N-type carriers in CsAg3Se2 (C2/m) was studied in HSE06 + spin-orbit coupling, where its Seebeck coefficient at 900 K (doping 1e+18 per cm³) equals -443 μV/K and its Seebeck coefficient at 900 K (doping 1e+19 per cm³) equals -262 μV/K.
Within r2SCAN + spin-orbit coupling, holes in Cu3PO4 (I-42m) (remark: The undoped crystal's own electrons and holes change the coefficient by 10 μV/K or more up to 10²¹ per cm³ at 300 K, up to 10²¹ at 600 K and up to 10²¹ at 900 K, and the second set's often at heavier doping and lower temperature too. Those values, of which some even have their sign reversed, hang on the overlap, and on giving electrons and holes the same relaxation time. r2SCAN can close a real gap. HSE06 gives these bands a gap of 1.26 eV) is found to have a Seebeck coefficient at 900 K (doping 1e+18 per cm³) of -49 μV/K, a Seebeck coefficient at 900 K (doping 1e+19 per cm³) of -49 μV/K, a Seebeck coefficient at 900 K (doping 1e+20 per cm³) of -47 μV/K and a Seebeck coefficient at 900 K (doping 1e+21 per cm³) of -23 μV/K.
Within HSE06 + spin-orbit coupling, holes in SrAgAsO4 (Cmcm) is found to have a Seebeck coefficient at 900 K (doping 1e+18 per cm³) of 794 μV/K, a Seebeck coefficient at 900 K (doping 1e+19 per cm³) of 596 μV/K, a Seebeck coefficient at 900 K (doping 1e+20 per cm³) of 398 μV/K and a Seebeck coefficient at 900 K (doping 1e+21 per cm³) of 203 μV/K.
Within HSE06 + spin-orbit coupling, n-type carriers in Rb3Au7 (Cmmm) is found to have a Seebeck coefficient at 900 K (doping 1e+18 per cm³) of -2 μV/K, a Seebeck coefficient at 900 K (doping 1e+19 per cm³) of -2 μV/K, a Seebeck coefficient at 900 K (doping 1e+20 per cm³) of -2 μV/K and a Seebeck coefficient at 900 K (doping 1e+21 per cm³) of 1 μV/K.
Within r2SCAN + spin-orbit coupling, n-type carriers in BaPdTe (I4_1md) (remark: The undoped crystal's own electrons and holes change the coefficient by 10 μV/K or more up to 10¹⁸ per cm³ at 600 K and up to 10¹⁹ at 900 K, and the second set's often at heavier doping and lower temperature too. Those values, of which some even have their sign reversed, hang on the gap, and on giving electrons and holes the same relaxation time. r2SCAN usually makes a gap too narrow. HSE06 gives these bands a gap of 1.08 eV) is found to have a Seebeck coefficient at 900 K (doping 1e+18 per cm³) of 119 μV/K, a Seebeck coefficient at 900 K (doping 1e+19 per cm³) of -195 μV/K, a Seebeck coefficient at 900 K (doping 1e+20 per cm³) of -370 μV/K and a Seebeck coefficient at 900 K (doping 1e+21 per cm³) of -192 μV/K.
N-type carriers in Nb3S5 (P1) was studied in HSE06 + spin-orbit coupling, where its Seebeck coefficient at 900 K (doping 1e+18 per cm³) equals 70 μV/K, its Seebeck coefficient at 900 K (doping 1e+19 per cm³) equals 69 μV/K, its Seebeck coefficient at 900 K (doping 1e+20 per cm³) equals 62 μV/K and its Seebeck coefficient at 900 K (doping 1e+21 per cm³) equals -8 μV/K.
Within r2SCAN + spin-orbit coupling, holes in cadmium germanium nitride (I-42d) (remark: The undoped crystal's own electrons and holes change the coefficient by 10 μV/K or more up to 10¹⁸ per cm³ at 900 K, and the second set's often at heavier doping and lower temperature too. Those values hang on the gap, and on giving electrons and holes the same relaxation time. r2SCAN usually makes a gap too narrow. HSE06 gives these bands a gap of 2.03 eV) is found to have a Seebeck coefficient at 900 K (doping 1e+18 per cm³) of 806 μV/K, a Seebeck coefficient at 900 K (doping 1e+19 per cm³) of 644 μV/K, a Seebeck coefficient at 900 K (doping 1e+20 per cm³) of 446 μV/K and a Seebeck coefficient at 900 K (doping 1e+21 per cm³) of 250 μV/K.
Holes in Li4MoO5 (P-1) was studied in r2SCAN + spin-orbit coupling, where its Seebeck coefficient at 900 K (doping 1e+18 per cm³) equals 842 μV/K, its Seebeck coefficient at 900 K (doping 1e+19 per cm³) equals 644 μV/K, its Seebeck coefficient at 900 K (doping 1e+20 per cm³) equals 446 μV/K and its Seebeck coefficient at 900 K (doping 1e+21 per cm³) equals 248 μV/K.
Holes in SrLa2S2F4 (I4/mmm) was studied in r2SCAN + spin-orbit coupling, where its Seebeck coefficient at 900 K (doping 1e+18 per cm³) equals 772 μV/K, its Seebeck coefficient at 900 K (doping 1e+19 per cm³) equals 574 μV/K, its Seebeck coefficient at 900 K (doping 1e+20 per cm³) equals 379 μV/K and its Seebeck coefficient at 900 K (doping 1e+21 per cm³) equals 209 μV/K.
Within r2SCAN + spin-orbit coupling, n-type carriers in Sr3Ge2B6O16 (P-1) is found to have a Seebeck coefficient at 900 K (doping 1e+18 per cm³) of -577 μV/K, a Seebeck coefficient at 900 K (doping 1e+19 per cm³) of -379 μV/K, a Seebeck coefficient at 900 K (doping 1e+20 per cm³) of -192 μV/K and a Seebeck coefficient at 900 K (doping 1e+21 per cm³) of -51 μV/K.
Electrons in Na2MgPb (P63/mmc) was studied in r2SCAN + spin-orbit coupling (remark: The undoped crystal's own electrons and holes change the coefficient by 10 μV/K or more up to 10²⁰ per cm³ at 300 K, up to 10²⁰ at 600 K and up to 10²⁰ at 900 K, and the second set's often at heavier doping and lower temperature too. Those values, of which some even have their sign reversed, hang on the overlap, and on giving electrons and holes the same relaxation time. r2SCAN can close a real gap. HSE06 gives these bands no gap), where its Seebeck coefficient at 900 K (doping 1e+18 per cm³) equals -25 μV/K, its Seebeck coefficient at 900 K (doping 1e+19 per cm³) equals -27 μV/K, its Seebeck coefficient at 900 K (doping 1e+20 per cm³) equals -52 μV/K and its Seebeck coefficient at 900 K (doping 1e+21 per cm³) equals -91 μV/K.
N-type carriers in ordered In0.5Al0.5P (P-4m2) was studied in r2SCAN + spin-orbit coupling, where its Seebeck coefficient at 900 K (doping 1e+18 per cm³) equals -661 μV/K, its Seebeck coefficient at 900 K (doping 1e+19 per cm³) equals -464 μV/K, its Seebeck coefficient at 900 K (doping 1e+20 per cm³) equals -273 μV/K and its Seebeck coefficient at 900 K (doping 1e+21 per cm³) equals -119 μV/K.
Within HSE06 + spin-orbit coupling, n-type carriers in YbPo (Fm-3m) is found to have a Seebeck coefficient at 900 K (doping 1e+19 per cm³) of -319 μV/K, a Seebeck coefficient at 900 K (doping 1e+20 per cm³) of -202 μV/K and a Seebeck coefficient at 900 K (doping 1e+21 per cm³) of -68 μV/K.
Within HSE06 + spin-orbit coupling, n-type carriers in Ag2BeSnS4 (I-42m) is found to have a Seebeck coefficient at 900 K (doping 1e+18 per cm³) of -478 μV/K, a Seebeck coefficient at 900 K (doping 1e+19 per cm³) of -286 μV/K and a Seebeck coefficient at 900 K (doping 1e+20 per cm³) of -143 μV/K.
Within HSE06 + spin-orbit coupling, n-type carriers in ordered BeTe0.75Se0.25 (P-4m2) is found to have a Seebeck coefficient at 900 K (doping 1e+18 per cm³) of -602 μV/K, a Seebeck coefficient at 900 K (doping 1e+19 per cm³) of -406 μV/K, a Seebeck coefficient at 900 K (doping 1e+20 per cm³) of -223 μV/K and a Seebeck coefficient at 900 K (doping 1e+21 per cm³) of -87 μV/K.
Within r2SCAN + spin-orbit coupling, holes in Na3BiO3 (I-43m) (remark: The holes are so heavy that they may hop rather than move in bands, which the calculation assumes) is found to have a Seebeck coefficient at 900 K (doping 1e+18 per cm³) of 846 μV/K, a Seebeck coefficient at 900 K (doping 1e+19 per cm³) of 648 μV/K, a Seebeck coefficient at 900 K (doping 1e+20 per cm³) of 449 μV/K and a Seebeck coefficient at 900 K (doping 1e+21 per cm³) of 247 μV/K.
Within r2SCAN + spin-orbit coupling, n-type carriers in C4H6FKN2O6S (P-1) (remark: The electrons are so heavy that they may hop rather than move in bands, which the calculation assumes) is found to have a Seebeck coefficient at 900 K (doping 1e+18 per cm³) of -775 μV/K, a Seebeck coefficient at 900 K (doping 1e+19 per cm³) of -576 μV/K, a Seebeck coefficient at 900 K (doping 1e+20 per cm³) of -377 μV/K and a Seebeck coefficient at 900 K (doping 1e+21 per cm³) of -172 μV/K.
N-type carriers in RbBS2 (R-3c) was studied in r2SCAN + spin-orbit coupling, where its Seebeck coefficient at 900 K (doping 1e+18 per cm³) equals -773 μV/K, its Seebeck coefficient at 900 K (doping 1e+19 per cm³) equals -574 μV/K, its Seebeck coefficient at 900 K (doping 1e+20 per cm³) equals -376 μV/K and its Seebeck coefficient at 900 K (doping 1e+21 per cm³) equals -174 μV/K.
N-type carriers in Cs3BP2 (C2/c) was studied in HSE06 + spin-orbit coupling, where its Seebeck coefficient at 900 K (doping 1e+18 per cm³) equals -680 μV/K, its Seebeck coefficient at 900 K (doping 1e+19 per cm³) equals -482 μV/K, its Seebeck coefficient at 900 K (doping 1e+20 per cm³) equals -286 μV/K and its Seebeck coefficient at 900 K (doping 1e+21 per cm³) equals -105 μV/K.
Holes in RbScO2 (R-3m) was studied in r2SCAN + spin-orbit coupling, where its Seebeck coefficient at 900 K (doping 1e+18 per cm³) equals 880 μV/K, its Seebeck coefficient at 900 K (doping 1e+19 per cm³) equals 682 μV/K, its Seebeck coefficient at 900 K (doping 1e+20 per cm³) equals 484 μV/K and its Seebeck coefficient at 900 K (doping 1e+21 per cm³) equals 286 μV/K.
Holes in Ba2Ca2BiPO (I4mm) was studied in r2SCAN + spin-orbit coupling (remark: The undoped crystal's own electrons and holes change the coefficient by 10 μV/K or more up to 10¹⁸ per cm³ at 300 K, up to 10¹⁹ at 600 K and up to 10¹⁹ at 900 K, and the second set's often at heavier doping and lower temperature too. Those values hang on the gap, and on giving electrons and holes the same relaxation time. r2SCAN usually makes a gap too narrow. HSE06 gives these bands a gap of 0.37 eV), where its Seebeck coefficient at 900 K (doping 1e+18 per cm³) equals 5 μV/K, its Seebeck coefficient at 900 K (doping 1e+19 per cm³) equals 99 μV/K and its Seebeck coefficient at 900 K (doping 1e+20 per cm³) equals 142 μV/K.
N-type carriers in SrTa4O11 (P6_322) was studied in r2SCAN + spin-orbit coupling, where its Seebeck coefficient at 900 K (doping 1e+18 per cm³) equals -757 μV/K, its Seebeck coefficient at 900 K (doping 1e+19 per cm³) equals -559 μV/K, its Seebeck coefficient at 900 K (doping 1e+20 per cm³) equals -362 μV/K and its Seebeck coefficient at 900 K (doping 1e+21 per cm³) equals -172 μV/K.
Within r2SCAN + spin-orbit coupling, holes in K2NiF4-type dicalcium germanate is found to have a Seebeck coefficient at 900 K (doping 1e+18 per cm³) of 780 μV/K, a Seebeck coefficient at 900 K (doping 1e+19 per cm³) of 581 μV/K, a Seebeck coefficient at 900 K (doping 1e+20 per cm³) of 384 μV/K and a Seebeck coefficient at 900 K (doping 1e+21 per cm³) of 196 μV/K.
Holes in monteponite (cadmium monoxide) was studied in r2SCAN + spin-orbit coupling (remark: The undoped crystal's own electrons and holes change the coefficient by 10 μV/K or more up to 10¹⁹ per cm³ at 300 K, up to 10²⁰ at 600 K and up to 10²¹ at 900 K, and the second set's often at heavier doping and lower temperature too. Those values, of which some even have their sign reversed, hang on the gap, and on giving electrons and holes the same relaxation time. r2SCAN usually makes a gap too narrow. HSE06 gives these bands a gap of 0.88 eV), where its Seebeck coefficient at 900 K (doping 1e+18 per cm³) equals 1 μV/K, its Seebeck coefficient at 900 K (doping 1e+19 per cm³) equals 16 μV/K, its Seebeck coefficient at 900 K (doping 1e+20 per cm³) equals 163 μV/K and its Seebeck coefficient at 900 K (doping 1e+21 per cm³) equals 276 μV/K.